Computed values

| formula | space group | theory | result |
|---|---|---|---|
| Sr₂ScAsO₆ | R-3, rhombohedral | DFT (PBEsol) | ε∞ 4.42; frequency of the softest optical mode at the Brillouin-zone center 23 1/cm; maximum zone-center phonon frequency with LO-TO splitting 791 1/cm; mean polar phonon frequency 189 1/cm |
| TlGeCl₃ | R3c, rhombohedral | DFT (r2SCAN) | ε∞ 3.66; frequency of the softest optical mode at the Brillouin-zone center 30 1/cm; maximum zone-center phonon frequency with LO-TO splitting 309 1/cm; mean polar phonon frequency 46 1/cm |
| KZnVO₄ | I-4, tetragonal | DFT (r2SCAN) | ε∞ 2.91; frequency of the softest optical mode at the Brillouin-zone center 68 1/cm; maximum zone-center phonon frequency with LO-TO splitting 929 1/cm; mean polar phonon frequency 106 1/cm |
| As₂Te₂S | P2₁/c, monoclinic | DFT (r2SCAN) | ε∞ 12.30 |
| barium tellurite (BaTeO₃) | P2₁/m, monoclinic | DFT (r2SCAN) | ε∞ 3.64; frequency of the softest optical mode at the Brillouin-zone center 55 1/cm; maximum zone-center phonon frequency with LO-TO splitting 763 1/cm |
| CeHf₂O₆ | Pca2₁, orthorhombic | DFT (r2SCAN) | ε∞ 5.44; frequency of the softest optical mode at the Brillouin-zone center 58 1/cm; maximum zone-center phonon frequency with LO-TO splitting 780 1/cm; mean polar phonon frequency 142 1/cm |
| monoclinic nickel diphosphide | - | DFT (r2SCAN) | ε∞ 21.81; wavenumber of the softest optical phonon 120 1/cm; maximum zone-center phonon frequency with LO-TO splitting 470 1/cm; maximum principal refractive index n_max 5.30; average Born effective charge of Ni -2.04 e |
| breyite (CaSiO3) | P-1 | DFT (r2SCAN) | ε∞ 2.80; wavenumber of the softest optical phonon 80 1/cm; maximum zone-center phonon frequency with LO-TO splitting 1103 1/cm; dielectric factor 1/ε∞ − 1/ε0 in the Fröhlich coupling 0.241 |
| magnesium metaphosphate (MgP₂O₆) | C2/c, monoclinic | DFT (r2SCAN) | ε∞ 2.49 |
| Rb₄Sr₂Sb₂O | I4/mmm, tetragonal | DFT (r2SCAN) | ε∞ 6.17 |
| trigonal potassium fluorogermanate | - | DFT (r2SCAN) | ε∞ 2.06 |
| calcium silicon nitride (CaSiN₂) | Pbca, orthorhombic | DFT (r2SCAN) | ε∞ 4.63; wavenumber of the softest optical phonon 56 1/cm; maximum zone-center phonon frequency with LO-TO splitting 1033 1/cm; dielectric factor 1/ε∞ − 1/ε0 in the Fröhlich coupling 0.149 |
| lithium calcium silicate (Li₂CaSiO₄) | Pmc2₁, orthorhombic | DFT (r2SCAN) | ε∞ 2.85; frequency of the softest optical mode at the Brillouin-zone center 57 1/cm; maximum zone-center phonon frequency with LO-TO splitting 1020 1/cm; mean polar phonon frequency 125 1/cm |
| magnesium oxalate (MgC₂O₄) | P2₁/c, monoclinic | DFT (r2SCAN) | ε∞ 2.77 |
| Tl₄Ta₂S₁₁ | P-1, triclinic | DFT (r2SCAN) | ε∞ 6.78 |
| CuC₄N₃ | Ima2, orthorhombic | DFT (r2SCAN) | ε∞ 4.07 |
| Li₂Ca₃Ge₂Te₆ | R-3m, rhombohedral | DFT (r2SCAN) | ε∞ 9.37 |
| beta-Pb3(PO4)2 | R-3m | DFT (r2SCAN) | ε∞ 4.34 |
| Rb₂SiP₂ | Ibam, orthorhombic | DFT (r2SCAN) | ε∞ 4.98 |
| tantalum oxyphosphate (TaO(PO₄)) | Imm2, orthorhombic | DFT (r2SCAN) | ε∞ 3.90; frequency of the softest optical mode at the Brillouin-zone center 42 1/cm; maximum zone-center phonon frequency with LO-TO splitting 1227 1/cm; mean polar phonon frequency 233 1/cm |
| Rb₂Sr(CO₃)₂ | R-3m, rhombohedral | DFT (r2SCAN) | ε∞ 2.47; wavenumber of the softest optical phonon 68 1/cm; maximum zone-center phonon frequency with LO-TO splitting 1531 1/cm; dielectric factor 1/ε∞ − 1/ε0 in the Fröhlich coupling 0.249 |
| CuScOS | P4/nmm, tetragonal | DFT (PBEsol) | ε∞ 8.87; frequency of the softest optical mode at the Brillouin-zone center 43 1/cm; maximum zone-center phonon frequency with LO-TO splitting 619 1/cm |
| Na3InCl4 | R3m | DFT (r2SCAN) | ε∞ 3.50; wavenumber of the softest optical phonon 33 1/cm; maximum zone-center phonon frequency with LO-TO splitting 225 1/cm; in-phase vibration frequency of Na and its periodic replicas 111 1/cm |
| calcite-type scandium borate | R-3c, rhombohedral | DFT (r2SCAN) | ε∞ 3.63; frequency of the softest optical mode at the Brillouin-zone center 188 1/cm; maximum zone-center phonon frequency with LO-TO splitting 1383 1/cm; mean polar phonon frequency 274 1/cm |
| Na2BiSbS4 | P2/m | DFT (r2SCAN) | ε∞ 8.16; frequency of the softest optical mode at the Brillouin-zone center -63 1/cm; maximum zone-center phonon frequency with LO-TO splitting 281 1/cm |
| NaAlP₂S₆ | Fdd2, orthorhombic | DFT (r2SCAN) | ε∞ 4.24; frequency of the softest optical mode at the Brillouin-zone center 61 1/cm; maximum zone-center phonon frequency with LO-TO splitting 620 1/cm; mean polar phonon frequency 217 1/cm |
| CsTlCl₂ | Fm-3m, cubic | DFT (r2SCAN) | ε∞ 3.70 |
| Ag₂GeS₃ | Cmc2₁, orthorhombic | DFT (r2SCAN) | ε∞ 7.23 |
| Na₃Li₃Al₂F₁₂ | Ia-3d, cubic | DFT (r2SCAN) | ε∞ 1.84; wavenumber of the softest optical phonon 75 1/cm; maximum zone-center phonon frequency with LO-TO splitting 706 1/cm; dielectric factor 1/ε∞ − 1/ε0 in the Fröhlich coupling 0.351 |
| SrPb₃S₄ | Pm-3m, cubic | DFT (r2SCAN) | ε∞ 11.44 |
| K₂MgCl₄ | P2₁, monoclinic | DFT (r2SCAN) | ε∞ 2.27; frequency of the softest optical mode at the Brillouin-zone center 47 1/cm; maximum zone-center phonon frequency with LO-TO splitting 413 1/cm |
| K₂Be₂TeS₄ | C2/m, monoclinic | DFT (r2SCAN) | ε∞ 5.23 |